First-principles data

crystal  space group  method  result
Sc₆Bi₅Te  C2/m  r2SCAN+rVV10  elastic constant (C44) 52.9 GPa; elastic constant (C55) 52.9 GPa; elastic constant (C66) 40.1 GPa; elastic constant (C15) -18.2 GPa; elastic constant (C25) 17.9 GPa; elastic constant (C35) -0.2 GPa
RbAsSe₂  C2/c  r2SCAN+rVV10  elastic constant (C44) 5.5 GPa; elastic constant (C55) 8.2 GPa; elastic constant (C66) 3.1 GPa; elastic constant (C15) 1.0 GPa; elastic constant (C25) 0.8 GPa; elastic constant (C35) 0.0 GPa
Ca₃Ga₄  Immm  r²SCAN  elastic constant (C11) 33.6 GPa; elastic constant (C12) 37.5 GPa; elastic constant (C13) 36.6 GPa; elastic constant (C22) 100 GPa; elastic constant (C23) 21.4 GPa; elastic constant (C33) 86.7 GPa
Ta₅Co  C2/m  r²SCAN  elastic constant (C11) 291 GPa; elastic constant (C12) 173 GPa; elastic constant (C13) 142 GPa; elastic constant (C22) 291 GPa; elastic constant (C23) 144 GPa; elastic constant (C33) 324 GPa
HfZr₁₂Zn₃  P4/mmm  r²SCAN  elastic constant (C11) 137 GPa; elastic constant (C12) 77.2 GPa; elastic constant (C13) 72.6 GPa; elastic constant (C33) 139 GPa; elastic constant (C44) 55.0 GPa; elastic constant (C66) 64.4 GPa
Ti₃Fe₂Ag  P4/mmm  r²SCAN  elastic constant (C11) 215 GPa; elastic constant (C12) 61.3 GPa; elastic constant (C13) 90.3 GPa; elastic constant (C33) 189 GPa; elastic constant (C44) 59.0 GPa; elastic constant (C66) 43.4 GPa
MgZnSe₂  Pmn2₁  r2SCAN+rVV10 and r2SCAN  elastic constant (C44) 19.0 GPa; elastic constant (C55) 19.1 GPa; elastic constant (C66) 19.4 GPa
C₁₈H₂₀N₂O₄S₂  P1̄  r2SCAN+rVV10  elastic constant (C45) 4.7 GPa; elastic constant (C46) -9.0 GPa; elastic constant (C56) -7.1 GPa